- LiNbO3-type magnesium metastannate: a learned potential, at 300 K with vibrations, on a structure that the potential relaxed and DFT didn't mean atomic volume at T = 300 K from a machine-learned force field with lattice vibrations 11.02 Å^3/atom